Q: What does r2SCAN meta-GGA give for monoclinic CsLiCrO$_4$ (P2$_1$/c)?
A: The energy separation between the two highest valence bands is 0.00 eV.